Computed values

Formula	Symmetry	Functional	Optical permittivity ε_opt	Refraction index	Linear birefringence	Reflectance R (hν < E_g)	Electronic dipole polarizability [Å³ per formula unit]	measured
Ba₃GeO₅	No. 215	HSE	3.26	1.81	0.000	0.082	17.7	Ba3GeO5 (tetragonal): refractive index = 1.91 (at 589 nm, greatest principal value)